Simulation summary

formula; symmetry; functional; m_h* (ab plane) [m_0]; c-axis hole effective mass [m_0]
Cd2GeSe4; I-42m, No. 121; r2SCAN+rVV10; 1.4; 0.77